Task: estimate the DFT-r2SCAN result for a (101)-oriented surface of YAsTe (Pnma).
Answer: surface ionization potential (IP) 4.28 eV

Q: What does DFT-r2SCAN give for T2-phase Ta5GeB2?
A: The B NQCC (absolute value) is 0.730 MHz and the maximum boron nuclear quadrupole resonance (NQR) frequency is 0.367 MHz.